With r2SCAN+rVV10, we obtain for CsSmMnSe3 (Cmcm) (at 600 K) a median speed (heat carriers along the best direction) of 1.2 km/s and a median lifetime (heat carriers along the best direction) of 3.5 ps.